Calculated properties

| compound | symmetry | method | unit cell volume [Å³] | number of formula units Z | volume per atom [Å³] |
|---|---|---|---|---|---|
| orthorhombic LaPtAl4 | #51 | r²SCAN | 232.9 | 2 | 19.41 |